First-principles data

MgMnGe2O6 [C2/c], at 300 K by r2SCAN+U → median phonon mean free path for heat conduction 66 nm, median group velocity of heat-carrying phonons 3.4 km/s, median heat-carrier lifetime 15 ps
CaZn$_2$As$_2$ [P$\bar{3}$m1], Li-on-Ca substitution (LiCa), Δμ at the growth limit of lowest defect ΔH$_f$ by r2SCAN with HSE06 band edges → defect formation energy with E$_F$ halfway between the VBM and CBM -0.35 eV
Sr6Rh2NI3 [C2/m] by r2SCAN+rVV10 → rhodium 4d occupation number per atom 9.2, centroid of the occupied Rh 4d PDOS (E$_{VBM}$ = 0) -0.73 eV, nitrogen 2p occupation number per atom 4.8, centroid of the occupied N 2p PDOS (E$_{VBM}$ = 0) -1.24 eV, iodine 5p occupation number per atom 5.7, centroid of the occupied I 5p PDOS (E$_{VBM}$ = 0) -4.02 eV
PdPtTe [C2/m] by HSE06 → calculated VBM–CBM gap 0.00 eV
RbPa(BO$_3$)$_2$ [C2/c] by r2SCAN → B-site V$_{zz}$ 3.07 ×10²¹ V/m², η$_Q$(B) 0.04, magnitude of the B quadrupole coupling constant 3.01 MHz, highest-frequency B NQR line 1.51 MHz
CsScTe$_2$ [P6$_3$/mmc] by r2SCAN → m$_h$* (harmonic average over directions) 0.383 mₑ
La$_3$RhSi$_2$ [Pnma] by r2SCAN → C$_{44}$ 35.7 GPa, C$_{55}$ 29.2 GPa, C$_{66}$ 29.8 GPa
Na3La3SnS8 [R-3m] by r2SCAN+rVV10 shifted to the HSE06 gap → calculated onset–gap separation (E$_{onset}$ − E$_{gap}$) 0.12 eV, lowest photon energy with direct absorption coefficient α$_{dir}$ ≥ 10 μm⁻¹ 3.98 eV, direct optical absorption coefficient α at λ = 589 nm 1.8 per μm, maximum theoretical PV efficiency for a 0.5-micrometer-thick absorber (direct absorption only) 21.4 %